According to GGA-PBEsol, HfMo₂ScW₂ (Imm2) has a unit cell volume of 212.9 Å³ and a number of formula units Z of 2. According to PET-MAD-S 1.6 (machine-learned potential), hexagonal diamond elemental silicon (P6₃/mmc) has a unit cell volume (4 atoms) of 80.84 Å³. According to DFT-LDA, Ag₅Sn (Cmmm) has a unit cell volume (Z = 2) of 203.5 Å³. At the r²SCAN level, ScCuSn2 (Cmcm) shows a unit cell volume of 343.7 Å³ and a number of atoms in the cell of 16. According to r2SCAN+D3(BJ), Zr2CSi (Pmc21) has a unit cell volume (8 atoms) of 115.6 Å³ and a volume per atom of 14.45 Å³. At the GGA-PBE level, rock-salt cadmium monoxide shows a unit cell volume of 108.0 Å³ and a number of formula units Z of 4. At the r2SCAN+D4 level, orthoferrite TbFeO₃ shows a unit cell volume of 224.0 Å³, a number of formula units Z of 4 and a volume per atom of 11.20 Å³. At the SevenNet-l3i5+D3(BJ) (machine-learned potential) level, chalcopyrite AgGaS2 (I-42d) shows a unit cell volume (16 atoms) of 341.1 Å³. According to PET-OMat-S (machine-learned potential), AgAlIn₂ (Amm2) has a unit cell volume (8 atoms) of 182.1 Å³. At the r2SCAN+rVV10 level, CMn₆N₂ (I4₁/amd) shows a unit cell volume (36 atoms) of 391.3 Å³ and a volume per atom of 10.87 Å³. According to r²SCAN, AlKOS (Cmce) has a unit cell volume of 689.3 Å³ and a number of atoms in the cell of 32. According to r²SCAN, barium aluminum borate difluoride (BaAl(BO₃)F₂) (P6̄2c) has a unit cell volume of 193.8 Å³ and a number of formula units Z of 2.